Calculated properties

At the a learned potential, on slabs that it relaxed and DFT didn't level, Sc4AlN2Cl in P63/mmc (face: (0 0 1)) shows an area-weighted surface energy of the Wulff shape (MLIP-relaxed slabs, no DFT relaxation) of 0.71 J m⁻², an area fraction of the dominant facet family in the Wulff shape (MLIP-relaxed slabs, no DFT relaxation) of 67 %, an equilibrium morphology flatness from MLFF-optimised slabs without DFT re-optimisation of 3.75, a Wulff shape elongation (MLIP-relaxed slabs, no DFT relaxation) of 1, a sphericity of the equilibrium crystal shape from slabs relaxed with a machine-learning potential rather than DFT of 0.67 and an A({001})/A_total in the Wulff construction (slabs relaxed by MLIP only, not DFT) of 67 %.
At the a learned potential, on slabs that it relaxed and DFT didn't level, zircon-type hafnium(IV) silicate shows an area-weighted surface energy of the Wulff shape (MLIP-relaxed slabs, no DFT relaxation) of 1.59 J m⁻², an area fraction of the dominant facet family in the Wulff shape (MLIP-relaxed slabs, no DFT relaxation) of 49 %, an equilibrium morphology flatness from MLFF-optimised slabs without DFT re-optimisation of 1, a Wulff shape elongation (MLIP-relaxed slabs, no DFT relaxation) of 1.56 and a sphericity of the equilibrium crystal shape from slabs relaxed with a machine-learning potential rather than DFT of 0.88.